Calculated properties

Calculations on a dilute solid solution of copper in Ni3Sn-type Mn₃Sn with DFT (r2SCAN) (remark: it replaces Mn) yield an enthalpy of dissolution per solute atom at saturation of 0.47 eV and a ΔV of -2.4 Å³ per solute atom.
Calculations on a dilute Ti solute in Sr2CuMnO3S [P4/nmm] with DFT (r2SCAN) (remark: it replaces Mn) yield an enthalpy of dissolution per solute atom at saturation of 0.10 eV and a ΔV of 5.0 Å³ per solute atom.
Calculations on a dilute solid solution of magnesium in Tb₄Sb₃ [I-43d] with r2SCAN+rVV10 (remark: it replaces Sb) yield an enthalpy of dissolution per solute atom at saturation of 0.86 eV and a ΔV of 3.1 Å³ per solute atom.
With DFT (r2SCAN), we obtain for a dilute solid solution of tungsten in cubic ZrN (remark: it replaces Zr) an enthalpy of dissolution per solute atom at saturation of 1.34 eV and a ΔV of -4.4 Å³ per solute atom.
Calculations on a dilute solid solution of aluminum in tetragonal MoSi₂ with DFT (r2SCAN) (remark: it replaces Si) yield an enthalpy of dissolution per solute atom at saturation of -0.10 eV and a ΔV of 2.2 Å³ per solute atom.
With DFT (r2SCAN), we obtain for a dilute solid solution of zinc in Mn₃B₄ [Immm] (remark: it replaces Mn) an enthalpy of dissolution per solute atom at saturation of 1.50 eV and a ΔV of 1.4 Å³ per solute atom.
Calculations on a dilute Rh solute in L12 TiAl3 [Pm-3m] with DFT (r2SCAN) (remark: it replaces Al) yield an enthalpy of dissolution per solute atom at saturation of -0.35 eV and a ΔV of -3.8 Å³ per solute atom.
Calculations on a dilute solid solution of manganese in HfRhGa [P-62m] with DFT (r2SCAN) (remark: it replaces Rh) yield an enthalpy of dissolution per solute atom at saturation of 0.20 eV, a ΔV of 0.9 Å³ per solute atom and a magnetic moment of the solute atom of 3.3 μB.
Calculations on a dilute Mn solute in lautite (CuAsS) [Pnma] with DFT (r2SCAN) (remark: it replaces Cu) yield an enthalpy of dissolution per solute atom at saturation of 1.40 eV, a ΔV of 8.0 Å³ per solute atom and a magnetic moment of the solute atom of 4.0 μB.
With DFT (r2SCAN), we obtain for a dilute Al solute in ScZrN2 [P4/mmm] (remark: it replaces Sc) an enthalpy of dissolution per solute atom at saturation of 1.67 eV and a ΔV of -4.5 Å³ per solute atom.
Calculations on a dilute solid solution of copper in Co₄Pt₅ [I4/mmm] with DFT (r2SCAN) (remark: it replaces Co) yield an enthalpy of dissolution per solute atom at saturation of 0.10 eV and a ΔV of 2.6 Å³ per solute atom.
Calculations on a dilute solid solution of silicon in V₃Se₄ [C2/m] with DFT (r2SCAN) (remark: it replaces V) yield an enthalpy of dissolution per solute atom at saturation of 0.81 eV and a ΔV of 4.3 Å³ per solute atom.